First-principles data

Crystal	Space group	System	Method	Remark	Result
rock-salt BaO	Fm-3m	interstitial Li	DFT-HSE06	-	trap level E$_t$ − E$_v$ (+/0) 3.32 eV; trap depth E$_c$ − E$_t$ (+/0) 0.00 eV
orthorhombic Y$_2$TiO$_5$	Pnma, orthorhombic	Ti-on-Y antisite, 4c (0.14, 0.25, 0.56)	DD-RSH-CAM	-	trap level E$_t$ − E$_v$ (2+/+) 1.49 eV; trap depth E$_c$ − E$_t$ (2+/+) 5.42 eV; trap level E$_t$ − E$_v$ (+/0) 3.71 eV; trap depth E$_c$ − E$_t$ (+/0) 3.20 eV
BN	F-43m, cubic	defect pair of C replacing N and C replacing N	DFT-r2SCAN	-	trap level E$_t$ − E$_v$ (+/0) -0.12 eV; trap level E$_t$ − E$_v$ (0/−) 1.13 eV; trap level E$_t$ − E$_v$ (−/2−) 1.98 eV
Ga$_7$Se$_{10}$ (gallium selenide)	R32, rhombohedral	I replacing Se, Wyckoff 9d, x = 0.59, y = 0, z = 0	r²SCAN+rVV10 with HSE06 band edges	further charges may be stable	trap level E$_t$ − E$_v$ (+/−) 1.92 eV; trap depth E$_c$ − E$_t$ (+/−) 0.63 eV
AgAuO2	P21/c	interstitial Ag	DFT-HSE06	-	trap level E$_t$ − E$_v$ (+/0) 1.73 eV; trap depth E$_c$ − E$_t$ (+/0) 0.08 eV
CsAsSe2	Pbca	Ba on Cs's site	DFT-HSE06	-	trap level E$_t$ − E$_v$ (+/0) 1.48 eV; trap depth E$_c$ − E$_t$ (+/0) 0.53 eV; trap level E$_t$ − E$_v$ (0/−) 1.68 eV; trap depth E$_c$ − E$_t$ (0/−) 0.32 eV
chalcopyrite CuGaSe$_2$	I-42d, tetragonal	Ga interstitial	r²SCAN with HSE06 band edges	-	trap level E$_t$ − E$_v$ (+/0) 1.34 eV; trap depth E$_c$ − E$_t$ (+/0) 0.01 eV
Bi$_3$In$_5$S$_{12}$ (bismuth indium sulfide)	C2/m, monoclinic	Pb replacing Bi, atomic position 4i: 0.45, 0, 0.29	DFT-HSE06	-	trap level E$_t$ − E$_v$ (+/−) 0.22 eV; trap depth E$_c$ − E$_t$ (+/−) 1.87 eV
orthorhombic ordered Ba0.5Ca0.5O	Pnma, No. 62	lithium incorporated on the calcium sublattice (Li_Ca)	DFT-HSE06	further charges may be stable	trap level E$_t$ − E$_v$ (+/0) 0.43 eV; trap depth E$_c$ − E$_t$ (+/0) 3.84 eV; trap level E$_t$ − E$_v$ (0/−) 0.58 eV; trap depth E$_c$ − E$_t$ (0/−) 3.69 eV
RbYS$_2$ (rubidium yttrium sulfide)	R-3m, rhombohedral	Zr replacing Y	DD-RSH-CAM	further charges may be stable	trap level E$_t$ − E$_v$ (+/0) 3.22 eV; trap depth E$_c$ − E$_t$ (+/0) 0.85 eV; trap level E$_t$ − E$_v$ (0/−) 4.03 eV; trap depth E$_c$ − E$_t$ (0/−) 0.04 eV
LiNbO3-type MgSnO$_3$	-	Mg interstitial	DFT-HSE06	further charges may be stable	trap level E$_t$ − E$_v$ (2+/+) 3.98 eV; trap depth E$_c$ − E$_t$ (2+/+) 0.16 eV; trap level E$_t$ − E$_v$ (+/0) 4.10 eV; trap depth E$_c$ − E$_t$ (+/0) 0.04 eV
amorphous La2O3	-	W on La's site, mean over sites	DFT-HSE06	this method failed its lab check; a learned potential made the glass	trap level E$_t$ − E$_v$ (0/−) 4.09 eV; trap depth E$_c$ − E$_t$ (0/−) 0.69 eV; trap level E$_t$ − E$_v$ (3+/+) 3.24 eV; trap depth E$_c$ − E$_t$ (3+/+) 1.54 eV